compound & symmetry & method & result \\
\hline
hafnium titanium nitride HfTi$_{3}$N$_{4}$ & Pmmm, orthorhombic & DFT-LDA & unit cell volume (8 atoms) 77.49 Å³ \\
lanthanum yttrium oxide LaYO$_{3}$ & P3m1, trigonal & MACE-MPA-0 (machine-learned potential) & unit cell volume (5 atoms) 76.42 Å³ \\
Al$_{5}$P$_{2}$As$_{3}$ & I$\bar{4}$m2, tetragonal & DFT (PBEsol) & unit cell volume 438.0 Å³; number of formula units Z 2 \\
ZrSi$_{2}$N$_{4}$ & P$\bar{3}$m1, trigonal & r2SCAN meta-GGA & unit cell volume 78.89 Å³; number of formula units Z 1 \\
Ag$_{4}$ICl$_{3}$ & Pm$\bar{3}$m, cubic & r2SCAN meta-GGA & unit cell volume (8 atoms) 186.2 Å³; volume per atom 23.28 Å³ \\
In$_{4}$PBi$_{2}$Sb & P$\bar{4}$m2, tetragonal & r2SCAN+D4 & unit cell volume 270.5 Å³; number of formula units Z 1; volume per atom 33.81 Å³ \\
lead mercury zinc telluride Pb$_{2}$Hg$_{2}$Zn$_{3}$Te$_{7}$ & R3m, rhombohedral & DFT (PBEsol) & unit cell volume (hexagonal axes, Z = 3) 1441 Å³ \\
barium silver phosphide BaAgP & P$\bar{6}$m2, hexagonal & r2SCAN+rVV10 & unit cell volume (3 atoms) 77.28 Å³ \\
NbNiAs2 & Pnma & r2SCAN meta-GGA & unit cell volume (Z = 4) 246.9 Å³ \\
β-FeSi$_{2}$ & - & AM05 & unit cell volume 581.3 Å³; number of atoms in the cell 48; volume per atom 12.11 Å³ \\
zirconium tantalum carbide Zr$_{4}$TaC$_{5}$ & I4/mmm, tetragonal & DFT (PBEsol) & unit cell volume (20 atoms) 246.3 Å³ \\
copper mercury oxide Cu$_{2}$HgO$_{3}$ & R$\bar{3}$m, rhombohedral & r2SCAN meta-GGA & unit cell volume (hexagonal axes) 207.0 Å³; number of formula units Z 3 \\
barium rhodium boride BaRh$_{2}$B$_{2}$ & I4/mmm, tetragonal & r2SCAN meta-GGA & unit cell volume 175.0 Å³; number of atoms in the cell 10 \\
Rh$_{2}$CoSn intermetallic & I4/mmm, tetragonal & r2SCAN meta-GGA & unit cell volume 117.5 Å³; number of atoms in the cell 8; volume per atom 14.69 Å³ \\
GeP$_{3}$ & R$\bar{3}$m, rhombohedral & PET-MAD-S 1.6 (machine-learned potential) & unit cell volume (hexagonal axes) 429.1 Å³; number of atoms in the cell 24 \\
Cd5OSe4 & I-4m2 & DFT-LDA & unit cell volume (Z = 2) 487.9 Å³ \\
aluminum zirconium nitride AlZr$_{4}$N$_{3}$ & P6$_{3}$/mmc, hexagonal & r2SCAN+rVV10 & unit cell volume (Z = 2) 226.1 Å³; volume per atom 14.13 Å³ \\
SbO$_{2}$IF$_{8}$ & P2$_{1}$/c, monoclinic & rVV10 & unit cell volume (48 atoms) 672.0 Å³ \\
Ga$_{5}$AsSb$_{4}$ & R3m, rhombohedral & PET-OMAD-S (machine-learned potential) & unit cell volume (hexagonal axes, 30 atoms) 819.9 Å³ \\
NaSnN & P63mc & optB86b-vdW & unit cell volume 106.4 Å³; number of atoms in the cell 6 \\
MgRuIn$_{2}$ intermetallic & Cmcm, orthorhombic & SevenNet-0 (machine-learned potential) & unit cell volume 321.3 Å³; number of formula units Z 4 \\
Ba$_{2}$Pt$_{2}$In intermetallic & C2/c, monoclinic & DFT (PBEsol) & unit cell volume (Z = 4) 529.9 Å³ \\
FePtAl$_{2}$ intermetallic & P4/mmm, tetragonal & MACE-MPA-0 (machine-learned potential) & unit cell volume 51.70 Å³; number of atoms in the cell 4 \\
Yb$_{2}$Au$_{3}$In$_{5}$ intermetallic & Cmc2$_{1}$, orthorhombic & r2SCAN meta-GGA & unit cell volume 914.8 Å³; number of atoms in the cell 40 \\